Q: What does HSEsol give for NaGaGeSe4 (space group I-4)?
A: The unit-cell volume (14 atoms) is 371.0 Å³.

Task: estimate the PET-MAD-S 1.6 (machine-learned potential) result for YSc2N3 (space group I4/mmm).
Answer: unit-cell volume (12 atoms) 150.4 Å³

Task: estimate the TM result for LiNbO3-type magnesium metastannate.
Answer: unit-cell volume (hexagonal axes) 336.5 Å³, number of formula units Z 6 and volume per atom 11.22 Å³

Q: What does DFT (r2SCAN) give for TaNb2 (space group I4/mmm)?
A: The unit-cell volume (6 atoms) is 108.0 Å³.

Q: What does DFT (LDA) give for Zn2TiSnO6 (space group R3)?
A: The unit-cell volume (hexagonal axes, 30 atoms) is 315.7 Å³.

Task: estimate the DFT (r2SCAN) result for Zn5Hg2S6Se (space group Imm2).
Answer: unit-cell volume (Z = 2) 607.3 Å³

Task: estimate the r2SCAN+D3(BJ) result for ordered WSe1.5Te0.5 (space group P2/m).
Answer: unit-cell volume 261.4 Å³, number of atoms in the cell 12 and volume per atom 21.78 Å³

Task: estimate the DFT (r2SCAN) result for La4Rh2Au5 (space group P2/m).
Answer: unit-cell volume (Z = 1) 267.1 Å³

Task: estimate the PET-OMAD-S (machine-learned potential) result for Ba3AlO (space group Pm-3m).
Answer: unit-cell volume 158.2 Å³, number of formula units Z 1 and volume per atom 31.63 Å³

Q: What does DFT (r2SCAN) give for HoHgCd (space group Immm)?
A: The unit-cell volume is 281.9 Å³ and the number of formula units Z is 4.

Q: What does rev-vdW-DF2 give for theophrastite (H2NiO2)?
A: The unit-cell volume (Z = 1) is 38.02 Å³.

Q: What does DFT-PBEsol give for MgFeAlO4 (space group Imma) (remark: not the ground state)?
A: The unit-cell volume (28 atoms) is 276.8 Å³.

Q: What does DFT-PBEsol give for CaIrMnSi2 (space group I-4m2)?
A: The unit-cell volume (Z = 2) is 160.7 Å³ and the volume per atom is 16.07 Å³.

Task: estimate the vdW-DF-cx result for monoclinic zirconium molybdate (space group C2/c).
Answer: unit-cell volume 572.6 Å³ and number of atoms in the cell 44

Q: What does DFT (r2SCAN) give for RaPa(PO4)2 (space group C2/c)?
A: The unit-cell volume (Z = 4) is 661.4 Å³.

Q: What does SCAN give for CaZrPb2O6 (space group F-43m)?
A: The unit-cell volume is 581.6 Å³ and the number of formula units Z is 4.

Task: estimate the DFT (r2SCAN) result for NiAgAl3 (space group Cm).
Answer: unit-cell volume 150.5 Å³, number of formula units Z 2 and volume per atom 15.05 Å³

Task: estimate the DFT-PBEsol result for In2PSb (space group P-4m2).
Answer: unit-cell volume 119.2 Å³ and number of formula units Z 1

Q: What does DFT-PBEsol give for NaAuO2 (space group Cmcm)?
A: The unit-cell volume (16 atoms) is 238.2 Å³.

Q: What does DFT-PBEsol give for LiMgAuSn (space group F-43m)?
A: The unit-cell volume is 287.4 Å³ and the number of formula units Z is 4.

Task: estimate the AM05 result for HfZrTiSiSe8 (space group I-4).
Answer: unit-cell volume 530.0 Å³, number of atoms in the cell 24 and volume per atom 22.08 Å³

Task: estimate the PET-MAD-S 1.6 (machine-learned potential) result for TiNbGe2Si2 (space group F222).
Answer: unit-cell volume 362.8 Å³, number of atoms in the cell 24 and volume per atom 15.12 Å³

Task: estimate the EAM (force field) result for FeCoPd (space group P3m1).
Answer: unit-cell volume (Z = 1) 38.09 Å³ and volume per atom 12.70 Å³

Task: estimate the DFT-PBEsol result for BeTeO4 (space group I-4).
Answer: unit-cell volume (12 atoms) 179.3 Å³ and volume per atom 14.94 Å³